Calculated properties

Within r2SCAN with spin–orbit coupling, V$_{2}$NbSe$_{6}$ (space group C2/m) is found to have a magnetization due to electron spin of 0.17 T.
Al$_{4}$Ni$_{15}$Mn (space group P4/mmm) was studied in r2SCAN with spin–orbit coupling, where its magnetization due to electron spin equals 0.48 T.
Measurements on Fe3Ge (hexagonal D0_19 (ε), P63/mmc) find a saturation moment per atom of 1.65 μB (0 K). Fe3Ge (space group Pmmn) was studied in r2SCAN with spin–orbit coupling, where its magnetization due to electron spin equals 1.85 T.
Within r2SCAN with spin–orbit coupling, Ag$_{2}$Pd$_{6}$Ni (space group Fmmm) is found to have a magnetization due to electron spin of 0.17 T.
VBaLiF$_{6}$ (space group C2) was studied in r2SCAN with spin–orbit coupling, where its magnetization due to electron spin equals 0.17 T.
Co$_{6}$CrTi$_{5}$ (space group Cmmm) was studied in r2SCAN with spin–orbit coupling, where its magnetization due to electron spin equals 0.58 T.
Within r2SCAN with spin–orbit coupling, InCoMn$_{2}$C (space group P4/mmm) is found to have a magnetization due to electron spin of 1.41 T.
Fe5Ni2Ir (space group I4/mmm) was studied in r2SCAN with spin–orbit coupling, where its magnetization due to electron spin equals 2.06 T.
Ni14PdCu (space group Amm2) was studied in r2SCAN with spin–orbit coupling, where its magnetization due to electron spin equals 0.72 T.
GaMn$_{5}$Ti$_{6}$ (space group Immm) was studied in r2SCAN with spin–orbit coupling, where its magnetization due to electron spin equals 0.34 T.
Within r2SCAN with spin–orbit coupling, FeTiHf (space group Imma) is found to have a magnetization due to electron spin of 0.05 T.
Within r2SCAN with spin–orbit coupling, AgV$_{2}$P$_{4}$O$_{14}$ (space group P$\bar{1}$) is found to have a magnetization due to electron spin of 0.14 T.